SrMnPF (space group P4/nmm), transition: Néel | r2SCAN fit to orders, mean field | mean-field Néel temperature T_N from energy mapping: 1655 K